## PdSr2H5 in I4mm
r2SCAN results
total magnetic moment per atom: 0.0 Bohr magnetons per atom

## RhCeGe3 in I4mm
r2SCAN results
remark: the magnetic order is undecided
total magnetic moment per atom: 0.0 Bohr magnetons per atom

## La2NF in R-3m
r²SCAN+rVV10 results
total magnetic moment per atom: 0.0 Bohr magnetons per atom

## MoZrI7 in Cm
r²SCAN+rVV10 results
total magnetic moment per atom: 0.2 Bohr magnetons per atom

## U5IrBi3 in P63/mcm
PBE results
total magnetic moment per atom: 1.6 Bohr magnetons per atom

## MnCuNaSe2 in P2_1/m
r2SCAN results
total magnetic moment per atom: 0.0 Bohr magnetons per atom

## CsGaGe2O6 in C2221
r2SCAN results
total magnetic moment per atom: 0.0 Bohr magnetons per atom

## NbIO2F4 in C2
r²SCAN+D4 results
total magnetic moment per atom: 0.0 Bohr magnetons per atom